{"formula": "MoS₄Ta", "sg": "P6̄m2, #187", "xc": "rVV10", "density of states within about 0.2 eV of the Fermi level [states/eV per atom]": 0.410}
{"formula": "Al₂CuRh", "sg": "P4/mmm, #123", "xc": "DFT-LDA", "density of states within about 0.2 eV of the Fermi level [states/eV per atom]": 0.283, "mean Fermi velocity [10⁵ m/s]": 7.452, "shear modulus (Hill average) [GPa]": 74.17, "Young's modulus (Hill average) [GPa]": 195.1, "Poisson's ratio (Hill average)": 0.315, "longitudinal speed of sound in a polycrystal [km/s]": 6.194}
{"formula": "half-Heusler MgPtSb", "sg": "F4̄3m, #216", "xc": "HSE12s", "density of states within about 0.2 eV of the Fermi level [states/eV per atom]": 0.350, "mean Fermi velocity [10⁵ m/s]": 9.532}
{"formula": "HgSeSn₄Te₄", "sg": "I4mm, #107", "case": "+4.5% shear strain between [110] and [001]", "xc": "BEEF-vdW", "density of states within about 0.2 eV of the Fermi level [states/eV per atom]": 0.291}